Computed values

Crystal, Space group, Functional, Strongest Raman line [cm-1], Strongest Raman line percent of area, Strongest Raman line efficiency [×10⁻⁹ per cm per sr], Total Raman efficiency [×10⁻⁹ per cm per sr], Mean electronic permittivity
rhombohedral AuAg3S2, "R32, rhombohedral", r²SCAN, 55, 55, 4900, 8900, 7.42